## HfWC2 in P-6m2, #187
PET-MAD-S 1.6 (machine-learned potential) results
ΔE_f: -0.42 eV atom⁻¹

## lithium iron arsenide (LiFeAs) in P4/nmm, #129
r2SCAN+rVV10 results
ΔE_f: -0.48 eV atom⁻¹

## RbPS2 in Imma, #74
HSE06+D3 results
ΔE_f: -0.80 eV atom⁻¹

## SrCa2WO6 in P-1
DFT-r2SCAN results
ΔE_f: -3.02 eV atom⁻¹

## SmBi(PO4)2 in P21
DFT-r2SCAN results
ΔE_f: -2.68 eV atom⁻¹

## Mo5Li4F19 in C2/m, #12
r2SCAN+U results
ΔE_f: -2.87 eV atom⁻¹

## Mg2PtSi in P63/mmc
DFT-r2SCAN results
ΔE_f: -0.47 eV atom⁻¹

## LuAgTe2 in I41/amd
r2SCAN+rVV10 results
ΔE_f: -0.92 eV atom⁻¹

## V2Ag6O7 in P1, #1
DFT-r2SCAN results
ΔE_f: -1.25 eV atom⁻¹

## Al5PdSc in P4/mmm, #123
DFT-PBEsol results
ΔE_f: -0.54 eV atom⁻¹

## Ru4FeHfGe2 in I41/amd, #141
r2SCAN+rVV10 results
ΔE_f: -0.47 eV atom⁻¹

## Nb2TcRhAs2 in P-4m2
DFT-r2SCAN results
ΔE_f: -0.56 eV atom⁻¹

## NbTiC2 in P-3m1, #164
MACE-MPA-0 (machine-learned potential) results
ΔE_f: -0.32 eV atom⁻¹

## Bi6Au2U in R-3m, #166
DFT-r2SCAN results
ΔE_f: -0.12 eV atom⁻¹

## AlIr2Ta in P4/mmm, #123
DFT-PBEsol results
ΔE_f: -0.82 eV atom⁻¹

## ScGaAl2N4 in P4mm
SevenNet-l3i5+D3(BJ) (machine-learned potential) results
ΔE_f: -1.20 eV atom⁻¹